First-principles data

When BaAg2MnO6 (P1) is calculated with r²SCAN, the unit-cell volume is 1187 Å³ and the number of formula units Z is 8.
We ran r²SCAN on Fe8Sn2B3 (Pmmn) and found that its unit-cell volume (Z = 2) is 301.9 Å³.
We ran r²SCAN+rVV10 on Cd2Ge2As3P (C2) and found that its unit-cell volume is 387.2 Å³, its number of formula units Z is 2 and its volume per atom is 24.20 Å³.
When BaSrTi2O6 (P4mm) is calculated with PBEsol, the unit-cell volume is 122.6 Å³ and the number of atoms in the cell is 10.
We ran PBEsol on TiSiO4 (Pnc2) and found that its unit-cell volume (Z = 2) is 106.4 Å³.
When rock-salt ZrN (Fm-3m) is calculated with LDA, the unit-cell volume is 92.66 Å³ and the number of formula units Z is 4.
When C40 WSi2 is calculated with MACE-MPA-0 (machine-learned potential), the unit-cell volume is 120.6 Å³ and the number of formula units Z is 3.
When Sr2Ag4AlPbGe2 (C2) is calculated with PBEsol, the unit-cell volume is 444.5 Å³ and the number of atoms in the cell is 20.